DFT results

Y4NiIn3 in P4/mmm, No. 123 was studied in DFT (r2SCAN), where its magnetic moment per atom equals 0.00 μB per atom. Within DFT (r2SCAN), Mn15FeV4N20 in P4/m, No. 83 is found to have a magnetic moment per atom of 0.20 μB per atom. CBi in P-3, No. 147 was studied in r2SCAN+rVV10, where its magnetic moment per atom equals 0.00 μB per atom. Within hybrid DFT (HSE06), UPdSb2 in P4/nmm (+2% biaxial strain in the (001) plane) is found to have a magnetic moment per atom of 0.00 μB per atom.